crystal, symmetry, method, result
Co1 P2, P21/c, optB86b-vdW, cell volume 155.9 Å³; number of atoms in the cell 12
C1 N1 Na1 O1, R3m, LDA, "cell volume V (hexagonal axes, 12 atoms) 155.2 Å³"